DFT results

CaY2S4 in Cmmm, no. 65 | r²SCAN+rVV10 | E_form: -2.3 eV atom⁻¹
ordered W3Se0.5S1.5 in Amm2, no. 38 | SCAN (remark: doubtful: it includes the strain energy of another functional's geometry) | E_form: 0.1 eV atom⁻¹
titanium cobalt antimonide (TiCoSb) in P4/nmm, no. 129 | DFT-r2SCAN | E_form: -0.4 eV atom⁻¹
Cu24As7S32At in Cm | r²SCANh | E_form: -0.3 eV atom⁻¹
CaCdO2 in R-3m, no. 166 | DFT-HSE06 | E_form: -2.0 eV atom⁻¹
FrTi3F9 in C2/m, no. 12 | r²SCAN+U | E_form: -3.5 eV atom⁻¹
gamma-copper(I) bromide in F-43m, no. 216 | r²SCAN-L | E_form: -0.3 eV atom⁻¹ [experimental value: formation enthalpy = -104.6 kJ/mol (298 K)]
K2BaPb2Te4 in C2/m, no. 12 | AM05 (remark: doubtful: it includes the strain energy of another functional's geometry) | E_form: -0.9 eV atom⁻¹
Pb3Mg3S2Se4 in P-3m1, no. 164 | DFT-PBEsol | E_form: -0.9 eV atom⁻¹
Ag4Cd2Ge2SeSTe6 in Pm, no. 6 | DFT-r2SCAN | E_form: -0.2 eV atom⁻¹
PdS2Br6 in P-1 | N12 (remark: doubtful: it includes the strain energy of another functional's geometry) | E_form: -0.1 eV atom⁻¹
MgMn2SeTe2 in Immm, no. 71 | SevenNet-0 (machine-learned potential) (remark: not the ground state) | E_form: -0.4 eV atom⁻¹